Simulation summary

At the HSE06 level, barium calcium vanadium oxide (Ba₂CaV₂O₈) (space group No. 166) shows a unit cell volume (hexagonal axes, 39 atoms) of 588.3 Å³. At the PBEsol level, magnesium phosphide (MgP) (space group No. 189) shows a unit cell volume of 221.6 Å³, a number of formula units Z of 6 and a volume per atom of 18.47 Å³. According to r2SCAN, zirconium sulfide (ZrS₃) (space group No. 11) has a unit cell volume of 173.5 Å³ and a number of formula units Z of 2. According to PET-OMAD-S (machine-learned potential), tantalum niobium tungsten carbide (Ta₂NbW₂C₅) (space group No. 12) has a unit cell volume of 213.9 Å³ and a number of atoms in the cell of 20. According to r2SCAN, indium aluminum antimonide (InAl₂Sb₃) (space group No. 156) has a unit-cell volume of 188.1 Å³ and a number of formula units Z of 1. According to PBEsol, ZrB₂C (space group No. 166) has a volume of the conventional unit cell (hexagonal axes) of 354.7 Å³, a number of formula units Z of 9 and a volume per atom of 9.851 Å³. According to r2SCAN, Sc₂MgRh₄In intermetallic (space group No. 166) has a unit cell volume (hexagonal axes) of 384.0 Å³, a number of formula units Z of 3 and a volume per atom of 16.00 Å³. At the HSE06 level, Cu2AlInW4O16 (space group C2) shows a conventional cell volume of 542.3 Å³, a number of formula units Z of 2 and a volume per atom of 11.30 Å³. At the r2SCAN level, Cs₂Rb₃Sr₂Ta₂O₈F₃ (space group No. 2) shows a unit cell volume (Z = 1) of 487.0 Å³. At the rSCAN level, In₂Ga₃Sb₃N₈ (space group No. 6) shows a unit cell volume (16 atoms) of 239.6 Å³ and a volume per atom of 14.98 Å³. According to PET-OMat-S (machine-learned potential), aluminum gallium nitride (AlGa₃N₄) (space group No. 221) has a unit cell volume of 75.54 Å³, a number of formula units Z of 1 and a volume per atom of 9.443 Å³. At the r2SCAN level, BaSc8Zr31 (space group P-6m2) shows a unit cell volume (Z = 1) of 958.4 Å³.